Calculated properties

Calculations on half-Heusler RuVSb with r2SCAN meta-GGA yield a relative total energy ΔE of the ZrBeSi-type polymorph of 498 meV/atom.